[PBEsol+DMFT] TiPtAg in P2/m, no. 10: largest persistent d-electron local moment in the paramagnet = 0.485 Bohr magnetons, maximum short-time (τ = 0) d-shell moment = 1.688 Bohr magnetons, quasiparticle mass renormalization = 1.367
[r2SCAN+rVV10 shifted to the HSE06 gap] RbPbTaS4 in P2_1/m, no. 11: refractive index (589 nm, nearly ⊥ ab plane) = 2.42, index of refraction for b-polarized light (589 nm) = 2.48, 589 nm refractive index along an indicatrix axis inclined at 3° to a = 2.62
[r2SCAN + SOC] KAuTe in Pmma, no. 51: valence-band spin splitting = 0.00 meV, valence-band spin-splitting coefficient α = 0.00 eV Å, spin-orbit-induced spin splitting in the conduction band = 0.00 meV, conduction-band spin-splitting coefficient α = 0.00 eV Å
[r2SCAN+rVV10] C8H14N2O5 in Cc, no. 9: average QTAIM atomic volume of C = 6.9 Å^3, average QTAIM atomic volume of H = 5.1 Å^3, average QTAIM atomic volume of O = 17.1 Å^3, average QTAIM atomic volume of N = 14.0 Å^3